Simulation summary

- rhombohedral NaLiN<sub>2</sub>O<sub>6</sub> in R-3: DFT (PBEsol) (remark: doubtful) direction-averaged hole mass m<sub>h</sub> (harmonic mean) 7.883 m₀
- YbAu4 in I4/m: DFT (PBE) ΔH<sub>f</sub> -0.49 eV atom⁻¹
- antifluorite Li<sub>2</sub>Se, -0.8% uniaxial strain along [001]: HSE06@PBE computed smallest direct gap 4.418 eV
- rhombohedral GeAsSe in R-3m: r²SCAN with spin-orbit coupling signed inversion gap at the r2SCAN level (positive if normal, negative if inverted) -0.52 eV
- SrAlSi in P-6m2: DFT (PBE) V/N 25.0 A^3/atom
- AgP2BiSe6 in R-3, sheet, 2 layers: r²SCAN+D3(BJ) cleaving energy 0.31 J/m2
- tetragonal KCdBi<sub>2</sub> in I4/mmm: r2SCAN meta-GGA crystallographic density D<sub>x</sub> 6.64 g/cm³, signed distance to the hull of all other phases (positive above) 67 meV atom⁻¹, cohesive energy per atom 1.88 eV atom⁻¹, Fermi-level density of states 0.38 per eV per atom
- half-Heusler TiNiSi: PET-OMat-S (machine-learned potential) (remark: without LO-TO splitting) highest Γ-point phonon frequency 334 cm-1
- rhombohedral Al<sub>4</sub>P<sub>3</sub>As in R3m: PBE0 computed bandgap 2.68 eV
- rhodochrosite (MnCO3) in R-3c, -3% biaxial strain in the (0001) plane: DFT (PBE) maximum site-projected spin moment 4.470 Bohr magnetons, E<sub>strain</sub> 13.19 meV atom⁻¹, average in-plane stress (σ<sub>xx</sub> + σ<sub>yy</sub>)/2 (tensile > 0) -6.510 GPa; vs lab value: unstrained MnCO3 (calcite, R-3c): ordered moment 5 μB (for Mn)
- hexagonal BaSr<sub>2</sub> in P6<sub>3</sub>/mmc: r2SCAN meta-GGA crystallographic density D<sub>x</sub> 2.72 g/cm³, cohesive energy per atom 1.81 eV atom⁻¹
- tetragonal TiAl<sub>2</sub>Si in I4/mmm: DFT (PBEsol) magnetization M 0.00 μ_B/atom
- orthorhombic PbV<sub>2</sub>O<sub>5</sub> in Pmmn: r²SCAN+rVV10 V/N 12.8 A^3/atom
- SnSi3 in P-4m2, +1.5% biaxial strain in the (001) plane: GW (G0W0@PBE) computed smallest direct gap 0.904 eV
- Li2ZrN2 in P-3m1, +0.8% biaxial strain in the (0001) plane: HSE06@PBE computed smallest direct gap 3.775 eV
- Al displaced from its lattice site in Si: VASP (LDA) threshold displacement energy (TDE) 8.00 eV, formation energy of the Frenkel defect 4.87 eV, return barrier 0.704 eV, defect-pair relaxation volume V<sub>rel</sub> -19.8 Å3
- monoclinic Bi<sub>4</sub>O<sub>7</sub> in P2<sub>1</sub>: r2SCAN meta-GGA ΔH<sub>f</sub> -1.17 eV atom⁻¹
- monoclinic Rb<sub>4</sub>Zr<sub>3</sub>Se<sub>14</sub> in C2/c: HSE06 hybrid DFT computed min. direct gap 2.20 eV
- tetragonal PdP<sub>2</sub> in I-42d: r2SCAN meta-GGA ΔH<sub>f</sub> -0.39 eV atom⁻¹
- α-CuInSe<sub>2</sub>: r²SCAN+rVV10 magnetization M 0.00 μ_B/atom
- triclinic SrTiCl<sub>6</sub> in P-1: an independent-particle absorption spectrum (r²SCAN+rVV10, shifted to HSE06's gap) birefringence (λ = 589 nm) 0.067, 589 nm refractive index 2.00, computed offset of the absorption edge above E<sub>g</sub> 0.02 eV
- hexagonal Mg<sub>2</sub>Tl in P-62m: isotropic Eliashberg theory in PBEsol superconducting transition temperature from isotropic Eliashberg theory 0.6 K
- tetragonal NaCaP in P4/nmm: r2SCAN meta-GGA magnetization M 0.00 μ_B/atom
- orthorhombic Li<sub>2</sub>Tl in Cmcm: r2SCAN meta-GGA V/N 18.9 A^3/atom